Computed values

compound & space group & system & functional & remark & result \\
\hline
Ba2SrAg3 & P4/mmm & - & r²SCAN & - & elastic constant (C11) 44.8 GPa; elastic constant (C12) 17.3 GPa; elastic constant (C13) 19.0 GPa; elastic constant (C33) 44.5 GPa; elastic constant (C44) 12.3 GPa; elastic constant (C66) 12.7 GPa \\
Ni3GeSe4 & Pmm2 & - & PBEsol+DMFT & - & largest lasting moment of a d shell in the paramagnet 0.285 μB; largest instantaneous moment of a d shell 1.067 μB; mass enhancement of the quasiparticles 1.789 \\
Pt2InGe & Pmmn & - & r²SCAN & - & mean Bader basin volume (Pt) 21.3 Å³; mean Bader basin volume (In) 17.7 Å³; mean Bader basin volume (Ge) 13.8 Å³ \\
SnTaO3 & C2 & - & r2SCAN with HSE06 band edges & - & n type limit below conduction band -1.48 eV \\
SrCa2Ga2Si2 & Immm & - & r²SCAN & - & interband ε2 (0.5 eV) 6.2; interband ε2 (0.75 eV) 8.3; interband ε2 (1 eV) 9.7; interband ε2 (1.25 eV) 10; interband ε2 (1.5 eV) 7.9; interband ε2 (2 eV) 13 \\
BaAgCr2O8 & P-1 & - & r²SCAN & - & volume 14.2 Å³ per atom \\
Ca2NbMoO6 & P2_1/c & at a temperature of 600 K & r2SCAN+U & - & cubic forces at classical thermal displacements percent of harmonic 22; four phonon percent of heat carrying phonons scattering 16; tunnelling percent of conductivity 25 \\
SrAgAu & Pnma & - & r²SCAN & - & states at the Fermi level per eV per atom of its element (Sr 4d) 0.35; states at the Fermi level per eV per atom of its element (Ag 4d) 0.025; states at the Fermi level per eV per atom of its element (Au 5d) 0.037 \\
Ti2Si & I4/mcm & - & PET-OMat-S (machine-learned potential) & - & formation energy -0.69 eV per atom \\
Sr2Ag5In4 & Fmmm & - & r²SCAN & - & plasma frequency 3.60 eV; rms Fermi velocity 5.70 ×10⁵ m/s; resistivity times mean free path 24.1 ×10⁻¹⁶ Ω m²; lowest plasma frequency 3.36 eV; highest plasma frequency 3.78 eV; resistivity times mean free path along best axis 22.6 ×10⁻¹⁶ Ω m² \\
Pd6CuAs & I4/mmm & - & r²SCAN & - & formation energy -0.18 eV per atom \\
Na3GeSe3 & P2_1/c & - & r2SCAN+rVV10 shifted to the HSE06 gap & - & refractive index at long wavelengths 2.23; electronic permittivity 4.99; refractive index at 589 nm 2.39; birefringence at long wavelengths 0.102; birefringence at 589 nm 0.078; Abbe number 9.0 \\
CaRhAl4Si2 & P4/mmm & - & r²SCAN & - & resistivity times mean free path along worst axis 52.2 ×10⁻¹⁶ Ω m² \\
PtS2 & R-3m & - & PBEsol, with the gap widened to HSE06's & - & electronic permittivity with the gap widened to HSE06's 10.2; static permittivity with the gap widened to HSE06's 10.9 \\
Sc3MgAl2 & P4/mmm & - & r²SCAN & - & mean Bader basin volume (Sc) 14.1 Å³; mean Bader basin volume (Mg) 16.8 Å³; mean Bader basin volume (Al) 29.6 Å³ \\
TiMn4Mo & F-43m & - & GGA-PBEsol & - & lowest optical phonon at the zone centre (negative if imaginary) 142.1 cm⁻¹ \\
Li2SnTeO6 (112) & Pnn2 & - & r²SCAN & may be polar & surface energy 1.34 J/m² \\
V3Cu & Cmmm & under 5 GPa & DFT-LDA & - & lowest optical phonon at the zone centre (negative if imaginary) 100.9 cm⁻¹ \\
Sc4TiPd5 & P4/mmm & - & r²SCAN & - & unscreened plasma energy of free electrons 5.41 eV; least unscreened plasma energy over polarisations 4.05 eV; lowest plasmon 10.80 eV; plasmonic quality −ε1/ε2 at 633 nm 0.89; sunlight absorbed by an opaque piece 37 %; daylight through a 10 nm film 57 % \\
MgPdSn2 & Cmcm & - & r²SCAN & - & width of hyperbolic range 0.00 eV; mean interband ε2 from 800 to 2500 nm 49 \\
Zn2GaSbO6 & R3 & - & r²SCAN & - & nearest neighbours (Ga–O) 1.95 Å; nearest neighbours (Sb–O) 1.97 Å; nearest neighbours (Zn–O) 1.99 Å \\
Mg2Pt3Ge & P6_3/mmc & - & r²SCAN & - & colour CIELAB (L*) 81; colour CIELAB (a*) -5; colour CIELAB (b*) 13; colour CIELAB (C*) 14 \\
CsSc(CO3)2 & C2/c & - & r2SCAN + SOC & - & valence spin splitting 0.00 meV; valence spin splitting coefficient α 0.00 eV Å; conduction spin splitting 0.00 meV; conduction spin splitting coefficient α 0.00 eV Å \\
La2ZnPtO6 & R-3 & - & r²SCAN & - & electron density of states mass 2.5 m_e; effective density of conduction states at 300 K 1e+20 per cm³; distance to the next conduction band 1.17 eV; hole mass 2.2 m_e; hole density of states mass 4.4 m_e; effective density of valence states at 300 K 2.3e+20 per cm³ \\